Q: What does r2SCAN+rVV10 with HSE06 band edges give for a vertical MoSeTe/WSeS heterostructure of monolayers (remark: this method failed a lab check: barrier for holes)?
A: The valence band offset (WSeS relative to MoSeTe) is -0.844 eV.

Q: What does r2SCAN give for Sn2BaO3 in Imma?
A: The E_above_hull is 98 meV per atom, the cohesive energy per atom is 4.80 eV atom⁻¹, the calculated density is 5.44 g cm⁻³ and the formation energy with SOC is -1.948 eV atom⁻¹.